Computed values

Crystal, Space group, Method, Result
DyMgGa, #189, DFT (r2SCAN), cell volume 200.3 Å³; number of formula units Z 3
Sc2CoGa, Fm-3m, DFT (r2SCAN), cell volume 278.9 Å³; number of formula units Z 4
Sc2Ba2CuO6, #139, vdW-DF-C09, cell volume (Z = 2) 318.8 Å³; volume per atom 14.49 Å³
Sc6PtTe2, #189, DFT (r2SCAN), cell volume 200.1 Å³; number of atoms in the cell 9; volume per atom 22.23 Å³
Al5In3, Amm2, DFT-PBEsol, cell volume 337.2 Å³; number of atoms in the cell 16
Ga3AlN4, #215, MACE-MPA-0 (machine-learned potential), cell volume 91.38 Å³; number of atoms in the cell 8
Pb3Ag2Zn2P4, P-3m1, PET-OMat-S (machine-learned potential), cell volume 245.5 Å³; number of atoms in the cell 11
Cu3HfS4, Amm2, DFT (r2SCAN), cell volume 286.1 Å³; number of formula units Z 2
LaHfAs2, #166, hybrid DFT (HSE06), "cell volume (hexagonal axes, 12 atoms) 285.6 Å³"
BaRhSO6, #149, DFT (r2SCAN), cell volume (Z = 1) 120.3 Å³
Fe2F7, I4/mmm, r²SCAN+U, cell volume (Z = 2) 228.6 Å³
BaPd2As2, P4/mmm, DFT-PBEsol, cell volume 105.5 Å³; number of formula units Z 1; volume per atom 21.11 Å³
Rb2AgCuTe2, #187, mBEEF, cell volume (6 atoms) 200.9 Å³
Hf3Zr, #187, DFT-PBE, cell volume 90.99 Å³; number of formula units Z 1; volume per atom 22.75 Å³
Tl2Hg2UI6, #12, r²SCAN+rVV10, cell volume (Z = 2) 935.0 Å³; volume per atom 42.50 Å³
Be2SnGeP4, #82, DFT (r2SCAN), cell volume 298.6 Å³; number of atoms in the cell 16; volume per atom 18.67 Å³